| formula | space group | method | result |
|---|---|---|---|
| HfRb<sub>4</sub>O<sub>4</sub> | P-1, #2 | DFT (r2SCAN) | C45 -0.3 GPa; C46 0.9 GPa; C56 -0.6 GPa |
| ordered Sr<sub>1.5</sub>Ca<sub>0.5</sub>Ge | Ibam, #72 | DFT (r2SCAN) | C44 9.6 GPa; C55 27.7 GPa; C66 20.8 GPa |